r2SCAN meta-GGA gives ScPd$_3$Ga$_3$ [R$\bar{3}$, rhombohedral] a number of 4p electrons per gallium atom in filled states of 2.1 and a centre of gravity of the occupied Ga 4p states with respect to the Fermi energy of -3.65 eV. r2SCAN meta-GGA predicts that Ca3Ag8 [C2/m] has a number of 4d electrons per silver atom in filled states of 9.9 and a centre of gravity of the occupied Ag 4d states with respect to the Fermi energy of -4.92 eV. r2SCAN meta-GGA gives SrAu2F8 [I-4] a number of 5d electrons per gold atom in filled states of 8.6, a centroid of the occupied Au 5d PDOS (E$_{VBM}$ = 0) of -2.51 eV, a number of 2p electrons per fluorine atom in filled states of 5.6 and a centroid of the occupied F 2p PDOS (E$_{VBM}$ = 0) of -2.60 eV. r2SCAN meta-GGA predicts that Sc$_3$Ga$_3$Al$_2$ [Cmcm, orthorhombic] has a number of 3d electrons per scandium atom in filled states of 1.9, a centre of gravity of the occupied Sc 3d states with respect to the Fermi energy of -1.55 eV, a number of 4s electrons per gallium atom in filled states of 1.1, a centre of gravity of the occupied Ga 4s states with respect to the Fermi energy of -6.93 eV, a number of 4p electrons per gallium atom in filled states of 2.5 and a centre of gravity of the occupied Ga 4p states with respect to the Fermi energy of -2.94 eV. r2SCAN meta-GGA predicts that Ca3PdPt8 [R3m] has a number of 4d electrons per palladium atom in filled states of 9.6, a centre of gravity of the occupied Pd 4d states with respect to the Fermi energy of -1.63 eV, a number of 5d electrons per platinum atom in filled states of 9.1 and a centre of gravity of the occupied Pt 5d states with respect to the Fermi energy of -3.32 eV. r2SCAN meta-GGA predicts that TaZnGa$_2$ [P4/mmm, tetragonal] has a number of 5d electrons per tantalum atom in filled states of 4.5, a centre of gravity of the occupied Ta 5d states with respect to the Fermi energy of -3.18 eV, a number of 3d electrons per zinc atom in filled states of 9.9, a centre of gravity of the occupied Zn 3d states with respect to the Fermi energy of -8.36 eV, a number of 4s electrons per gallium atom in filled states of 1.1 and a centre of gravity of the occupied Ga 4s states with respect to the Fermi energy of -7.85 eV. r2SCAN+U predicts that La4NiAl3O12 [I4/mmm] has a number of 5d electrons per lanthanum atom in filled states of 1.1, a centroid of the occupied La 5d PDOS (E$_{VBM}$ = 0) of -3.18 eV, a number of 4f electrons per lanthanum atom in filled states of 0.2, a centroid of the occupied La 4f PDOS (E$_{VBM}$ = 0) of -2.16 eV, a number of 3d electrons per nickel atom in filled states of 8.0 and a centroid of the occupied Ni 3d PDOS (E$_{VBM}$ = 0) of -3.70 eV. r2SCAN meta-GGA gives Ag$_2$ZnGa [Fm$\bar{3}$m, cubic] a number of 4p electrons per gallium atom in filled states of 3.0 and a centre of gravity of the occupied Ga 4p states with respect to the Fermi energy of -3.65 eV. r2SCAN meta-GGA gives NaHg$_2$O$_2$Br [P6$_2$22, hexagonal] a number of 5d electrons per mercury atom in filled states of 9.7, a centroid of the occupied Hg 5d PDOS (E$_{VBM}$ = 0) of -5.55 eV, a number of 2p electrons per oxygen atom in filled states of 5.1, a centroid of the occupied O 2p PDOS (E$_{VBM}$ = 0) of -2.25 eV, a number of 4p electrons per bromine atom in filled states of 5.7 and a centroid of the occupied Br 4p PDOS (E$_{VBM}$ = 0) of -1.08 eV. r2SCAN meta-GGA gives YRu$_2$Si$_2$ [I4/mmm, tetragonal] a number of 4d electrons per yttrium atom in filled states of 1.9, a centre of gravity of the occupied Y 4d states with respect to the Fermi energy of -2.73 eV, a number of 4d electrons per ruthenium atom in filled states of 7.6, a centre of gravity of the occupied Ru 4d states with respect to the Fermi energy of -2.48 eV, a number of 3p electrons per silicon atom in filled states of 2.8 and a centre of gravity of the occupied Si 3p states with respect to the Fermi energy of -3.56 eV. r2SCAN meta-GGA gives NaNpTiO$_6$ [P$\bar{3}$1c, trigonal] a number of 6d electrons per neptunium atom in filled states of 1.6, a centroid of the occupied Np 6d PDOS (E$_{VBM}$ = 0) of -3.45 eV, a number of 5f electrons per neptunium atom in filled states of 3.5, a centroid of the occupied Np 5f PDOS (E$_{VBM}$ = 0) of -1.93 eV, a number of 3d electrons per titanium atom in filled states of 1.9 and a centroid of the occupied Ti 3d PDOS (E$_{VBM}$ = 0) of -2.81 eV. r2SCAN+rVV10 gives BaAgScSe$_3$ [Cmcm, orthorhombic] a number of 4d electrons per silver atom in filled states of 9.7, a centroid of the occupied Ag 4d PDOS (E$_{VBM}$ = 0) of -4.24 eV, a number of 5p electrons per barium atom in filled states of 6.0, a centroid of the occupied Ba 5p PDOS (E$_{VBM}$ = 0) of -13.07 eV, a number of 3d electrons per scandium atom in filled states of 1.6 and a number of 4p electrons per selenium atom in filled states of 5.0.